Simulation summary

At the r2SCAN+rVV10 level, h-gallium telluride shows a phonon contribution to the Helmholtz free energy (T = 50 K) of 24 meV/atom, a phonon contribution to the Helmholtz free energy (T = 100 K) of 17 meV/atom, a phonon contribution to the Helmholtz free energy (T = 200 K) of -8 meV/atom, a phonon contribution to the Helmholtz free energy (T = 298 K) of -45 meV/atom, a phonon contribution to the Helmholtz free energy (T = 600 K) of -202 meV/atom and a phonon contribution to the Helmholtz free energy (T = 1000 K) of -470 meV/atom.

According to r2SCAN+U, MnV4O12 (space group C2, no. 5) has a phonon contribution to the Helmholtz free energy (T = 50 K) of 77 meV/atom, a phonon contribution to the Helmholtz free energy (T = 100 K) of 75 meV/atom, a phonon contribution to the Helmholtz free energy (T = 200 K) of 66 meV/atom, a phonon contribution to the Helmholtz free energy (T = 298 K) of 50 meV/atom, a phonon contribution to the Helmholtz free energy (T = 600 K) of -34 meV/atom and a phonon contribution to the Helmholtz free energy (T = 1000 K) of -199 meV/atom.

According to r2SCAN+U, NiTi4(PO4)6 (space group R-3, no. 148) has a phonon contribution to the Helmholtz free energy (T = 50 K) of 94 meV/atom, a phonon contribution to the Helmholtz free energy (T = 100 K) of 93 meV/atom, a phonon contribution to the Helmholtz free energy (T = 200 K) of 86 meV/atom, a phonon contribution to the Helmholtz free energy (T = 298 K) of 73 meV/atom, a phonon contribution to the Helmholtz free energy (T = 600 K) of 4 meV/atom and a phonon contribution to the Helmholtz free energy (T = 1000 K) of -140 meV/atom.

According to r²SCAN, CaLa2F8 (space group C2/m) has a phonon contribution to the Helmholtz free energy (T = 50 K) of 44 meV/atom, a phonon contribution to the Helmholtz free energy (T = 100 K) of 41 meV/atom, a phonon contribution to the Helmholtz free energy (T = 200 K) of 28 meV/atom, a phonon contribution to the Helmholtz free energy (T = 298 K) of 6 meV/atom, a phonon contribution to the Helmholtz free energy (T = 600 K) of -105 meV/atom and a phonon contribution to the Helmholtz free energy (T = 1000 K) of -309 meV/atom.

At the r²SCAN level, ordered Ba0.8Ca0.2F2 (space group I4/m, no. 87) shows a phonon contribution to the Helmholtz free energy (T = 50 K) of 35 meV/atom, a phonon contribution to the Helmholtz free energy (T = 100 K) of 32 meV/atom, a phonon contribution to the Helmholtz free energy (T = 200 K) of 16 meV/atom, a phonon contribution to the Helmholtz free energy (T = 298 K) of -11 meV/atom, a phonon contribution to the Helmholtz free energy (T = 600 K) of -135 meV/atom and a phonon contribution to the Helmholtz free energy (T = 1000 K) of -359 meV/atom.

At the r²SCAN level, Zr2O(AsO4)2 (space group C2/m, no. 12) shows a phonon contribution to the Helmholtz free energy (T = 50 K) of 75 meV/atom, a phonon contribution to the Helmholtz free energy (T = 100 K) of 73 meV/atom, a phonon contribution to the Helmholtz free energy (T = 200 K) of 64 meV/atom, a phonon contribution to the Helmholtz free energy (T = 298 K) of 48 meV/atom, a phonon contribution to the Helmholtz free energy (T = 600 K) of -36 meV/atom and a phonon contribution to the Helmholtz free energy (T = 1000 K) of -201 meV/atom.

According to r2SCAN+rVV10, SrCd2Sb2 (space group P-3m1) has a phonon contribution to the Helmholtz free energy (T = 50 K) of 17 meV/atom, a phonon contribution to the Helmholtz free energy (T = 100 K) of 9 meV/atom, a phonon contribution to the Helmholtz free energy (T = 200 K) of -22 meV/atom, a phonon contribution to the Helmholtz free energy (T = 298 K) of -64 meV/atom, a phonon contribution to the Helmholtz free energy (T = 600 K) of -239 meV/atom and a phonon contribution to the Helmholtz free energy (T = 1000 K) of -531 meV/atom.

According to r2SCAN+rVV10, InPSeS3 (space group P1) has a phonon contribution to the Helmholtz free energy (T = 50 K) of 43 meV/atom, a phonon contribution to the Helmholtz free energy (T = 100 K) of 38 meV/atom, a phonon contribution to the Helmholtz free energy (T = 200 K) of 21 meV/atom, a phonon contribution to the Helmholtz free energy (T = 298 K) of -7 meV/atom, a phonon contribution to the Helmholtz free energy (T = 600 K) of -131 meV/atom and a phonon contribution to the Helmholtz free energy (T = 1000 K) of -354 meV/atom.